Computed values

Formula; Space group; Case; Method; Result
CaAgAu3; #63; -; r2SCAN meta-GGA; "volume-normalised absorption cross-section of a small spherical particle in water over 400–700 nm 30 μm²/μm³; volume-normalised absorption cross-section of a small spherical particle in water over 700–1350 nm 4.5 μm²/μm³"
Ca2Fe2Si2C(20-1) surface; #12; Si-terminated, with Fe beneath; r2SCAN meta-GGA; surface energy per unit area 1.64 J/m2
BaCu2Sb2; #129; 121Sb Mössbauer spectrum; r2SCAN meta-GGA; average Mössbauer isomer shift (IS) referenced to InSb 0.16 mm/s
LiVO(PO4); Pnma; at 300 K; r²SCAN+U; "100 × F_cubic/F_harmonic at classical thermal displacements 14; percent of heat-carrying phonon scattering due to four-phonon processes 10; percentage contribution of tunneling to thermal conductivity 17"